Calculated properties

LiTlSSe (Cc) by PET-OMat-S (machine-learned potential) → conventional cell volume (16 atoms) 419.9 Å³
dysprosium orthoferrite (DyFeO3) (Pnma) by r2SCANh → conventional cell volume (20 atoms) 222.4 Å³, volume per atom 11.12 Å³
SrPbCdO2ICl (Cm) by r2SCAN+rVV10 → conventional cell volume 331.4 Å³, number of formula units Z 2
KHg2BSe2S2 (Pmn21) by DFT-r2SCAN → conventional cell volume 383.1 Å³, number of atoms in the cell 16
β-antimony tetroxide (C2/c) by GAM → conventional cell volume 323.7 Å³, number of atoms in the cell 24
AgSb3 (R-3m) by OFR2 → conventional cell volume (hexagonal axes) 306.9 Å³, number of formula units Z 3, volume per atom 25.57 Å³
ordered Cd0.25Zn0.75S0.5Te0.5 (P3m1) by PET-MAD-S 1.6 (machine-learned potential) → conventional cell volume 203.4 Å³, number of atoms in the cell 8, volume per atom 25.42 Å³
ZnTe (Cmcm) by DFT-PBEsol → conventional cell volume (Z = 4) 183.1 Å³
potassium calcium iodide (KCaI3) (Cmcm) by DFT-r2SCAN → conventional cell volume 814.6 Å³, number of formula units Z 4
Ba4CuRe2O12 (C2/m) by DFT-r2SCAN → conventional cell volume 525.9 Å³, number of formula units Z 2
Pb2BiTaO6 (Fm-3m) by DFT-r2SCAN → conventional cell volume (Z = 4) 616.8 Å³, volume per atom 15.42 Å³
TaFeGa5 (P4/mmm) by SOGGA → conventional cell volume 104.2 Å³, number of formula units Z 1, volume per atom 14.88 Å³